DFT results

Formula & Symmetry & Case & Method & Ratio of the lowest phonon gap's upper edge to its lower (1 if there is no gap) by r2SCAN & Zero-point energy by r2SCAN [meV per atom] & Vibrational entropy at 298 K by r2SCAN [J/(mol K)] & Mean frequency of Sr's vibrations by r2SCAN [cm⁻¹] & Mean force constant of Sr by r2SCAN [N/m] & Root-mean-square displacement of Sr along one axis at 0 K by r2SCAN [Å] \\
\hline
SrKAs & P6$_3$/mmc & element: Sr & r²SCAN, harmonic & 1 & 20.1 & 129.9 & 100 & 61 & 0.0493 \\